Calculated properties

1. ZrNi3Ge2(100) surface [C2/m, #12]: RPBE OH adsorption energy (RPBE) -1.11 eV, RPBE ΔE_ads(*Cl) -1.74 eV, DFT-RPBE adsorption energy of atomic chlorine minus that of OH -0.638 eV
2. lanthanum diphosphide(010) surface [Cc, #9]: RPBE OH adsorption energy (RPBE) -1.46 eV, CO adsorption energy (RPBE) -0.62 eV, ΔE_OH* − ΔE_CO* calculated with RPBE -0.84 eV